La3Sn7 (space group Cmmm); r2SCAN; electrons per atom (filled shells, Sn 5p): 2.5; band centre from the Fermi level (filled shells, Sn 5p): -2.28 eV
C14H18BrNO3 (space group P-1); r²SCAN+rVV10; electrons per atom (filled shells, N 2p): 3.8; band centre from the valence band top (filled shells, N 2p): -5.36 eV; electrons per atom (filled shells, Br 4p): 5.1; band centre from the valence band top (filled shells, Br 4p): -3.05 eV
HfZrO4 (space group P21/c); r2SCAN; electrons per atom (filled shells, Hf 5d): 1.6; band centre from the valence band top (filled shells, Hf 5d): -3.28 eV; electrons per atom (filled shells, Zr 4d): 1.7; band centre from the valence band top (filled shells, Zr 4d): -3.30 eV; electrons per atom (filled shells, O 2p): 4.9; band centre from the valence band top (filled shells, O 2p): -2.28 eV
Y6As2PTe3 (space group C2/m); r²SCAN+rVV10; electrons per atom (filled shells, Y 4d): 2.1; electrons per atom (filled shells, As 4s): 1.5; band centre from the Fermi level (filled shells, As 4s): -11.39 eV; electrons per atom (filled shells, As 4p): 4.0; band centre from the Fermi level (filled shells, As 4p): -3.30 eV; electrons per atom (filled shells, P 3p): 3.9
Rh2CuInB (space group P4/mmm); r2SCAN; electrons per atom (filled shells, In 5p): 2.0; band centre from the Fermi level (filled shells, In 5p): -3.80 eV; electrons per atom (filled shells, B 2p): 2.5; band centre from the Fermi level (filled shells, B 2p): -4.96 eV
La6Ir3Se (space group P21/m); r2SCAN; electrons per atom (filled shells, Se 4p): 4.6; band centre from the Fermi level (filled shells, Se 4p): -3.88 eV
RbNaThSe3 (space group P2_1/m); r²SCAN+rVV10; electrons per atom (filled shells, Rb 4p): 6.0; band centre from the valence band top (filled shells, Rb 4p): -10.15 eV; electrons per atom (filled shells, Th 6d): 2.3; electrons per atom (filled shells, Th 5f): 0.6; band centre from the valence band top (filled shells, Th 5f): -0.92 eV; electrons per atom (filled shells, Se 4p): 4.8
Zr2TiO6 (space group P4_2/mnm); r2SCAN; electrons per atom (filled shells, Zr 4d): 1.7; band centre from the valence band top (filled shells, Zr 4d): -3.45 eV; electrons per atom (filled shells, Ti 3d): 1.9; band centre from the valence band top (filled shells, Ti 3d): -3.45 eV; electrons per atom (filled shells, O 2p): 4.9; band centre from the valence band top (filled shells, O 2p): -2.46 eV
SrCaGe (space group Pnma); r2SCAN; electrons per atom (filled shells, Ge 4s): 1.7; band centre from the valence band top (filled shells, Ge 4s): -7.20 eV; electrons per atom (filled shells, Ge 4p): 4.5; band centre from the valence band top (filled shells, Ge 4p): -0.90 eV
TlUV2O8 (space group P-3m1); r²SCAN+U; electrons per atom (filled shells, Tl 6s): 1.9; band centre from the valence band top (filled shells, Tl 6s): -2.83 eV; electrons per atom (filled shells, Tl 6p): 0.3; band centre from the valence band top (filled shells, Tl 6p): -3.32 eV; electrons per atom (filled shells, U 6d): 1.5; band centre from the valence band top (filled shells, U 6d): -4.05 eV
ScMg2Sb (space group P4/mmm); r2SCAN; electrons per atom (filled shells, Sc 3d): 2.3; band centre from the Fermi level (filled shells, Sc 3d): -1.72 eV; electrons per atom (filled shells, Sb 5s): 1.7; band centre from the Fermi level (filled shells, Sb 5s): -10.54 eV; electrons per atom (filled shells, Sb 5p): 4.4; band centre from the Fermi level (filled shells, Sb 5p): -3.92 eV
ordered SrSn0.5Ge0.5 (space group Amm2); r2SCAN; electrons per atom (filled shells, Sn 5s): 1.6; band centre from the Fermi level (filled shells, Sn 5s): -7.49 eV; electrons per atom (filled shells, Sn 5p): 3.5; band centre from the Fermi level (filled shells, Sn 5p): -2.25 eV; electrons per atom (filled shells, Ge 4s): 1.6; band centre from the Fermi level (filled shells, Ge 4s): -8.39 eV